Computed values

[DFT (r2SCAN)] La4Si3 in Cmcm, orthorhombic: density = 5.53 g/cm^3, ΔE vs. competing phases = 51 meV per atom, atomization energy per atom = 4.96 eV per atom, density of states at the Fermi energy = 0.61 per eV per atom
[r²SCAN+rVV10] LiSrAs in Pnma: highest hole effective mass in any crystal direction = 0.967 m₀, energy separation to the next band at the valence band maximum = 0.11 eV, limited conduction-band density-of-states mass = 0.65 m₀
[DFT (r2SCAN)] LiCoPdF6 in P-31c: density = 4.82 g/cm^3, atomization energy per atom = 3.92 eV per atom
[DFT (r2SCAN)] WTa2Pt in P4/mmm, tetragonal: density of states within about 0.2 eV of the Fermi energy = 0.733 states/eV per atom, average Fermi velocity = 4.052 10⁵ m/s, Hill shear modulus = 87.82 GPa, isotropic Young's modulus in the Voigt–Reuss–Hill (VRH) scheme = 236.7 GPa, elastic modulus C11 = 371.9 GPa, elastic modulus C12 = 172.3 GPa
[hybrid DFT (HSE06)] SrHgTe2 in R-3m, rhombohedral: computed Eg (direct) = 1.22 eV
[GLLB-SC] rock-salt SrO in Fm-3m, -1% biaxial strain in the (111) plane: computed E_gap = 6.90 eV; vs measured: unstrained SrO (Fm-3m): band gap = 5.8 eV
[RPBE] Nb3GeN in Cmcm, orthorhombic, (130) facet: RPBE molecular adsorption energy of N2 = -0.30 eV
[r²SCAN+rVV10] needle-like SrHfSe3 in Pnma, orthorhombic: net spin moment = 0.00 Bohr magnetons per atom
[DFT (r2SCAN)] YCd2Sn in P4/mmm: E_f = -0.46 eV per atom
[r²SCAN+U] ordered W0.5Mo0.5Cl3 in C2, monoclinic: net spin moment = 0.00 Bohr magnetons per atom
[r²SCAN+U] NiO in R3m, rhombohedral: volume magnetization μ0M = 0.00 T, energetic preference for ferromagnetism over the lowest-lying alternative ordering = -100 meV per magnetic atom
[DFT (r2SCAN)] TaWSi in P3m1, trigonal: ρλ figure of merit for basal-plane transport = 11.20 10⁻¹⁶ Ω m², out-of-plane (c-axis) ρλ product = 9.405 10⁻¹⁶ Ω m²
[r²SCAN+rVV10] alpha-ZrNCl: wavenumber of the softest optical phonon = 81 cm^-1, maximum phonon frequency ω_max at Γ (with NAC) = 726 cm^-1
[DFT-PBEsol] CaCu5 in P6/mmm, hexagonal, on the lattice of YCu5: mean NN distance = 2.537 Å, avg. NN distance at the Ca site (18 neighbors) = 3.085 Å
[r²SCAN+D4] C2N2S in Cmce, orthorhombic: net spin moment = 0.00 Bohr magnetons per atom
[optB86b-vdW] Ta2RhAl5 in P4/mmm, tetragonal: computed E_gap = 0.00 eV